DFT results

Within DFT (PBEsol), Fe₂WCSn (P4/mmm) (on the lattice of Fe2CrCSn) is found to have a shear sound speed (polycrystalline) of 3.367 km/s and a Debye temperature from elastic constants of 498.7 K.
Within PET-MAD-S 1.6 (machine-learned potential), GaZn₄Pt₂Si (P6̄) is found to have a shear sound speed (polycrystalline) of 2.166 km/s and a Debye temperature from elastic constants of 291.4 K.
Within DFT (PBEsol), FeGaN₈ (P1̄) is found to have a shear sound speed (polycrystalline) of 5.495 km/s and a Debye temperature from elastic constants of 912.6 K.
Within PET-OMat-S (machine-learned potential), ZrV5Au2 (P-4m2) is found to have a shear sound speed (polycrystalline) of 2.225 km/s and a Debye temperature from elastic constants of 298.4 K.
RhNiAl (P3m1) was studied in DFT (PBEsol), where its shear sound speed (polycrystalline) equals 3.358 km/s and its Debye temperature from elastic constants equals 474.8 K.
Mg₂SrAsP (P3m1) (1 + 1 superlattice) was studied in DFT (PBEsol), where its shear sound speed (polycrystalline) equals 3.430 km/s and its Debye temperature from elastic constants equals 392.8 K.
MoVTa₈ (Cm) was studied in MACE-MPA-0 (machine-learned potential), where its shear sound speed (polycrystalline) equals 1.767 km/s and its Debye temperature from elastic constants equals 229.2 K.
Within DFT (PBEsol), ordered Mg₀.₅Zn₀.₅Se₀.₇₅Te₀.₂₅ (Cm) is found to have a shear sound speed (polycrystalline) of 2.074 km/s and a Debye temperature from elastic constants of 234.8 K.
Within DFT (PBEsol), Sc₆O₅ (C2/m) is found to have a shear sound speed (polycrystalline) of 4.559 km/s and a Debye temperature from elastic constants of 662.6 K.
Within PET-MAD-S 1.6 (machine-learned potential), Ga₂Se₂S (Cm) is found to have a shear sound speed (polycrystalline) of 1.958 km/s and a Debye temperature from elastic constants of 217.0 K.
Cd5HgTe6 (P31m) was studied in Stillinger-Weber (force field), where its shear sound speed (polycrystalline) equals 1.744 km/s and its Debye temperature from elastic constants equals 179.3 K.